Within Meep, on r2SCAN with the gap of HSE06, rhombohedral BiFeO3 (R3c) (gap: HSE06, wavelength: 257, period: 100, width: 30, height: 150) is found to have a wire grid polarizer contrast ratio at 257 nm of 18.6 dB and a transmittance of the wire-grid polariser at a wavelength of 257 nm of 55 %.